First-principles data

- HfGeTe in P4/nmm: DFT-r2SCAN ω_p 3.65 eV, √⟨v_F²⟩ 7.82 ×10⁵ m/s, λ × ρ_0 31.0 ×10⁻¹⁶ Ω m², lowest free-carrier plasma energy 0.99 eV, largest principal plasma frequency 4.42 eV, ρλ along the most favorable axis 21.5 ×10⁻¹⁶ Ω m²
- intermetallic MnRhPd6 in C2/m, no. 12: DFT-r2SCAN magnetization M 0.32 Bohr magnetons per atom